We ran r2SCAN+rVV10, with independent particles on Hf4AsN4Cl2 in No. 166 (gap: HSE06, wavelength: 248, period: 100, width: 30, height: 150) and found that its film refractive index at 248 nm is 2.75 and its film extinction coefficient at 248 nm is 1.37.
When SnIF in No. 129 (gap: HSE06, wavelength: 248, period: 100, width: 30, height: 150) is calculated with r2SCAN with the gap of HSE06, with independent particles, the film refractive index at 248 nm is 3.09 and the film extinction coefficient at 248 nm is 1.89.